Calculated properties

Formula  Space group  Theory  Result
Co$_2$Pd$_2$Fe  #107  DFT (PBEsol)  polycrystalline shear wave velocity 2.817 km/s; Debye temperature from elastic constants 406.5 K
InGaAl6P4As4  Imm2  GFN1-xTB (tight binding)  cell volume per atom 22.1 Å³ per atom
MoPt$_2$Ge$_2$Si  #26  r2SCAN meta-GGA  interband contribution to ε$_2$ at 0.5 eV 20; interband contribution to ε$_2$ at 0.75 eV 11; interband contribution to ε$_2$ at 1 eV 10; interband contribution to ε$_2$ at 1.25 eV 13; interband contribution to ε$_2$ at 1.5 eV 19; interband contribution to ε$_2$ at 2 eV 19
Hf$_3$RuC$_2$N$_2$  #166  PET-OMat-S (machine-learned potential)  cell volume per atom 11.4 Å³ per atom